Computed values

| compound | symmetry | method | NV (300 K) [per cm³] | splitting between the top valence band and the next same-spin band [eV] | energy spacing ΔE between the α- and β-spin valence-band tops [eV] |
|---|---|---|---|---|---|
| rubidium actinium neptunium sulfide (Rb3AcNp2S6) | No. 12 | r2SCAN+rVV10 | 7.1e+19 | 0.00 | 2.12 |